Crystal & Symmetry & Theory & Conduction-band effective mass [m_0] \\
\hline
Rb2LiSbBr6 & Fm-3m & r2SCAN+rVV10 & 0.51 \\
monoclinic CaICl & C2/m & HSE06+D3(BJ) & 0.89 \\
rhombohedral ordered Sc$_{0.5}$In$_{0.5}$N & R-3m & BLYP & 0.22 \\
monoclinic K$_2$DyTmSe$_4$ & P2/m & r2SCAN+rVV10 & 0.53 \\